Calculated properties

Crystal & Symmetry & Theory & Remark & Result \\
\hline
CoSc$_2$ & I4/mcm, No. 140 & SevenNet-0 (machine-learned potential) & - & unit cell volume 224.3 Å³; number of atoms in the cell 12 \\
Zr$_3$SnO$_8$ & P2, No. 3 & r²SCAN & - & unit cell volume (Z = 1) 147.6 Å³; volume per atom 12.30 Å³ \\
SrBaTi$_2$O$_6$ & Fm-3m, No. 225 & rigid-ion Morse (force field) & - & unit cell volume (40 atoms) 498.5 Å³ \\
SbF$_3$ & Cmcm, No. 63 & r²SCAN & doubtful: two programs disagree under PBEsol & unit cell volume 236.7 Å³; number of atoms in the cell 16 \\
BiInO$_3$ & R3c, No. 161 & PBEsol & - & unit cell volume (hexagonal axes, Z = 6) 430.1 Å³; volume per atom 14.34 Å³ \\
ZrTiMoN3 & P3m1 & PET-OMat-S (machine-learned potential) & - & unit cell volume (Z = 1) 63.51 Å³ \\
CaNi3 & P63/mmc & r²SCAN & - & unit cell volume (8 atoms) 131.8 Å³ \\
Sc$_2$CSb & P6$_3$/mmc, No. 194 & HSE06 & - & unit cell volume (8 atoms) 142.8 Å³; volume per atom 17.86 Å³ \\
Mg$_2$LaTaO$_6$ & C2/m, No. 12 & PBEsol & - & unit cell volume 267.0 Å³; number of atoms in the cell 20; volume per atom 13.35 Å³ \\
Mo2Ru & P-3m1 & r²SCAN & - & unit cell volume (Z = 2) 90.26 Å³ \\
Cu$_2$SnBi & P3m1, No. 156 & SevenNet-l3i5 (machine-learned potential) & - & unit cell volume (Z = 4) 330.7 Å³; volume per atom 20.67 Å³ \\
Pd$_5$ZnI & P4/mmm, No. 123 & r²SCAN & - & unit cell volume 121.2 Å³; number of atoms in the cell 7 \\
Zn5SeS4 & I-4m2 & r²SCANh & - & unit cell volume (20 atoms) 403.6 Å³ \\
SiNi$_3$Ge$_2$ & P3m1, No. 156 & PBEsol & - & unit cell volume (Z = 2) 157.9 Å³ \\
Au$_4$NiIn$_2$Sn & Pmm2, No. 25 & PBE & - & unit cell volume (8 atoms) 162.7 Å³ \\
InGeBi & Cm, No. 8 & r²SCAN & - & unit cell volume (12 atoms) 325.6 Å³ \\
Ag$_2$NiAl$_3$ & P3m1, No. 156 & MACE-MPA-0 (machine-learned potential) & - & unit cell volume (6 atoms) 93.40 Å³; volume per atom 15.57 Å³ \\
Li$_6$Zn$_6$V$_5$SbO$_{24}$ & P1, No. 1 & PBEsol & - & unit cell volume 552.7 Å³; number of formula units Z 1 \\
InSbSe$_3$ & Cmc2$_1$, No. 36 & HSE06+D3(BJ) & - & unit cell volume 504.0 Å³; number of formula units Z 4 \\
Cd$_2$TeS & P-4m2, No. 115 & PET-OMAD-S (machine-learned potential) & - & unit cell volume 116.8 Å³; number of formula units Z 1 \\
DyCu2Ge2 & I4/mmm & PBE & - & unit cell volume 170.3 Å³; number of atoms in the cell 10 \\
FeRuO$_4$ & Pnc2, No. 30 & r²SCAN & - & unit cell volume (Z = 2) 122.5 Å³ \\
AgCuGa$_2$Se$_4$ & I-4, No. 82 & r²SCAN & - & unit cell volume (Z = 2) 373.0 Å³ \\
wurtzite GaP & - & PBE & - & unit cell volume 85.20 Å³; number of atoms in the cell 4 \\
Pb$_8$Mg$_2$Te$_5$SSe$_4$ & Amm2, No. 38 & r²SCAN & - & unit cell volume 1237 Å³; number of formula units Z 2 \\
SbAlF6 & R-3 & HISS & - & unit cell volume (hexagonal axes, 24 atoms) 362.5 Å³ \\
Ni$_2$TlGe$_2$ & I4/mmm, No. 139 & r²SCAN+rVV10 & - & unit cell volume 185.0 Å³; number of formula units Z 2; volume per atom 18.50 Å³ \\
Mg$_5$Ti$_3$ & I4/mmm, No. 139 & rev-vdW-DF2 & - & unit cell volume 312.0 Å³; number of formula units Z 2 \\
Rb$_2$AgRhF$_6$ & Fm-3m, No. 225 & r²SCAN+D3(BJ) & - & unit cell volume 644.6 Å³; number of formula units Z 4 \\
K$_2$RuTaO$_6$ & Fm-3m, No. 225 & HSE06 & - & unit cell volume 483.6 Å³; number of formula units Z 4 \\
RuAl$_5$ & P-62m, No. 189 & LDA & - & unit cell volume 86.17 Å³; number of formula units Z 1 \\
NiCo$_3$Al$_4$ & P4/mmm, No. 123 & PBEsol & - & unit cell volume 91.06 Å³; number of formula units Z 1 \\